DFT results

1. Ni2Ga2Al (space group P-3m1): HSE06 hybrid DFT atomic volume 13.6 Å³ per atom
2. monoclinic zirconium rhodium germanide Zr2RhGe2 (space group C2/m): r2SCAN meta-GGA real relative permittivity (n² − k²) at 633 nm 5.4, imaginary part of the relative permittivity at 633 nm 23
3. orthorhombic La2Ni4In5 intermetallic (space group Fmmm): r2SCAN meta-GGA 5d orbital population per La atom (occupied states) 2.1, centroid of the occupied La 5d PDOS (E_F = 0) -2.13 eV, 4f orbital population per La atom (occupied states) 0.2, centroid of the occupied La 4f PDOS (E_F = 0) -1.39 eV, 3d orbital population per Ni atom (occupied states) 8.9, centroid of the occupied Ni 3d PDOS (E_F = 0) -1.62 eV
4. YWN3 (space group P21/m): GW (G₀W₀@r2SCAN) theoretical smallest direct gap 2.51 eV, quasiparticle renormalization factor Z at the VBM 0.75, QP renormalization factor Z_CBM 0.78, theoretical electronic band gap E_g with SOC included 2.51 eV, theoretical SOC-corrected minimum direct gap 2.51 eV